formula & symmetry & method & remark & result \\
\hline
NbCrP & Pnma & DFT-PBE & - & cell volume (Z = 4) 163.6 Å³ \\
TaNbC2 & P-3m1 & DFT-PBEsol & - & unit-cell volume 46.28 Å³; number of formula units Z 1 \\
AlB2-type MgB2 & - & rVV10 & - & unit cell volume 28.80 Å³; number of atoms in the cell 3 \\
SrNi2Ga2 & Fddd & DFT-PBEsol & - & cell volume V (40 atoms) 726.7 Å³ \\
SnSi3O8 & P-4 & rigid-ion Morse (force field) & doubtful & volume of the conventional unit cell 235.2 Å³; number of formula units Z 1 \\
Al5N3As2 & C2 & MACE-MPA-0+D3(BJ) (machine-learned potential) & - & volume of the conventional unit cell (Z = 2) 285.9 Å³ \\
PbMg3S4 & R3m & DFT-PBE & - & unit cell volume (hexagonal axes, Z = 3) 618.6 Å³; volume per atom 25.78 Å³ \\
GeAs2O7 & P63/m & SevenNet-0+D3(BJ) (machine-learned potential) & - & cell volume V (Z = 2) 277.8 Å³ \\
CsCa3O & P4mm & DFT-r2SCAN & - & unit cell volume 1796 Å³; number of atoms in the cell 40; volume per atom 44.90 Å³ \\
SrSnTe2 & Pmn21 & DFT-r2SCAN & - & volume of the unit cell (Z = 2) 286.0 Å³ \\
Ba4P2O & Cmce & DFT-r2SCAN & - & unit-cell volume 893.5 Å³; number of formula units Z 4 \\
CsCON & R-3c & DFT-r2SCAN & - & unit cell volume (hexagonal axes) 1369 Å³; number of atoms in the cell 72 \\
TiNb2Ni3 & P4/mmm & BEEF-vdW & - & unit-cell volume (6 atoms) 84.71 Å³; volume per atom 14.12 Å³ \\
SiO2 & C2/c & DFT-PBE & - & cell volume (24 atoms) 374.2 Å³ \\
Ru3Ta3Ni2 & P4mm & MACE-MPA-0 (machine-learned potential) & - & unit cell volume (Z = 1) 115.2 Å³ \\
Hf4Au4In3Ga & P-43m & HSE12 & - & cell volume V 259.7 Å³; number of formula units Z 1 \\